Computed values

PBEsol+U predicts that orthorhombic VNbO4 [Cmmm] (remark: doubtful: the cell isn't fully relaxed) has a unit-cell volume (12 atoms) of 132.7 Å³.
r²SCAN predicts that tetragonal Ca2RhIr3Sn4 [P-4m2] has a unit-cell volume of 214.4 Å³ and a number of atoms in the cell of 10.
GGA-PBE gives orthorhombic CaSrTi2O6 [Pmm2] a unit-cell volume of 122.7 Å³ and a number of formula units Z of 1.
GGA-PBEsol predicts that hexagonal Ti5MoN6 [P-62m] has a unit-cell volume of 114.5 Å³, a number of formula units Z of 1 and a volume per atom of 9.540 Å³.